Q: What does r2SCAN+rVV10 give for CdI2-type MgCl2?
A: The effective mass of holes in the a–b plane is 5.2 m_0 and the m*h,∥c is 0.65 m_0.

Task: estimate the r2SCAN+rVV10 result for TlYGeS4 (space group P21/m).
Answer: b-axis hole effective mass 0.51 m_0, out-of-plane hole effective mass (⊥ ab) 3.1 m_0 and hole effective mass along the a axis 3.6 m_0

Task: estimate the r2SCAN+rVV10 result for Y2H2Br3Cl (space group P3m1, trigonal).
Answer: effective mass of holes in the a–b plane 2.0 m_0 and m*h,∥c 1.4 m_0

Task: estimate the r2SCAN+rVV10 result for K3PmY2S6 (space group C2/m).
Answer: b-axis hole effective mass 0.68 m_0, hole effective mass along the a axis 0.68 m_0 and out-of-plane hole effective mass (⊥ ab) 3.6 m_0